Computed values

We ran r2SCAN+rVV10 with HSE06 band edges on the Mo3Ge(110) (Pm-3n)/BeTe(110) (F-43m) interface (remark: this method failed a lab check: a barrier's change between two metals on one substrate) and found that its n-SBH is 1.07 eV and its p-SBH is 1.31 eV.

When the NiAl(110) (Pm-3m)/MoS2(0001) (P63/mmc) interface is calculated with r2SCAN+rVV10 with HSE06 band edges (remark: this method failed a lab check: a barrier's change between two metals on one substrate), the n-SBH is 0.63 eV and the p-SBH is 0.82 eV.

We ran r2SCAN with HSE06 band edges on a film of PdSi on Cd2SeTe(001) (remark: this method failed a lab check: a barrier's change between two contacts on one III–V crystal; this method failed a lab check: a barrier's change between two nitrides or other such compounds on Si or Ge) and found that its n-SBH is 0.0460 eV and its p-SBH is 1.05 eV.

We ran r2SCAN with hybrid band edges on an a-Hf0.8Sr0.2O1.8/GaN stack (remark: a learned potential made the glass; this method failed a lab check: barrier for electrons) and found that its conduction band offset (Hf0.8Sr0.2O1.8 relative to GaN) is 2.022 eV.

When a film of TiN on Si(110) is calculated with r2SCAN with HSE06 band edges (remark: this method failed a lab check: a barrier's change between two nitrides or other such compounds on Si or Ge), the n-SBH is 0.421 eV and the p-SBH is 0.698 eV. In experiments on TiN on Si, the Schottky barrier for electrons is 0.49 eV (n-type) and the Schottky barrier for holes is 0.57 eV ((111) face, p-type, I-V).

We ran r2SCAN+rVV10 with HSE06 band edges on monolayer WSi2N4 supported on 1T-TaS2 (remark: this method failed a lab check: a barrier's change between two contacts, against spectra) and found that its n-SBH is 2.17 eV and its p-SBH is 0.526 eV.

When the Mo(100) (Im-3m)/SrSe(100) (Fm-3m) interface is calculated with r2SCAN+rVV10 with HSE06 band edges (remark: this method failed a lab check: a barrier's change between two metals on one substrate), the n-SBH is 0.0456 eV and the p-SBH is 2.89 eV.

We ran r2SCAN with HSE06 band edges on a film of TiPt3 on BAs(001) (remark: this method failed its lab check) and found that its n-SBH is 1.35 eV and its p-SBH is 0.41 eV.

When an a-Zn0.8Mg0.2O/GaN stack is calculated with r2SCAN with hybrid band edges (remark: a learned potential made the glass; this method failed a lab check: barrier for electrons), the conduction band offset (Zn0.8Mg0.2O relative to GaN) is -0.431 eV.

When monolayer WSi2N4 supported on Nb2CS2 is calculated with r2SCAN+rVV10 with HSE06 band edges (remark: this method failed a lab check: a barrier's change between two contacts, against spectra), the n-SBH is 2.34 eV and the p-SBH is 0.356 eV.

We ran r2SCAN with HSE06 band edges on a film of Hf3Si2 on c-BN(110) (remark: this method failed its lab check) and found that its n-SBH is 2.86 eV and its p-SBH is 2.93 eV.

We ran r2SCAN+rVV10 with HSE06 band edges on the Al(111) (Fm-3m)/HfO2(10-1) (P21/c) interface, coincidence cell 2 (remark: this method failed a lab check: a barrier's change between two metals on one substrate) and found that its n-SBH is 1.48 eV and its p-SBH is 4.18 eV. As measured, Al on HfO2 has a Schottky barrier for electrons of 1.28 eV (film).

We ran r2SCAN+rVV10 with HSE06 band edges on a Bi(0001) coating on BiOCl(001) (matlockite structure) and found that its n-SBH is -0.00976 eV.

We ran r2SCAN+rVV10 with HSE06 band edges on Pm-3m MgAu(111) on I41/a BaWO4(001) (remark: this method failed a lab check: a barrier's change between two metals on one substrate) and found that its n-SBH is 1.21 eV and its p-SBH is 5.00 eV.

When the CrB4(001) (Pnnm)/MoTe2(0001) (P63/mmc) interface is calculated with r2SCAN+rVV10 with HSE06 band edges (remark: this method failed a lab check: a barrier's change between two metals on one substrate), the n-SBH is 0.47 eV and the p-SBH is 0.74 eV.

We ran r2SCAN+rVV10 with HSE06 band edges on Fm-3m Ir(111) on P-3m1 CaMg2N2(0001) (remark: this method failed a lab check: a barrier's change between two metals on one substrate) and found that its n-SBH is 2.54 eV and its p-SBH is 0.767 eV.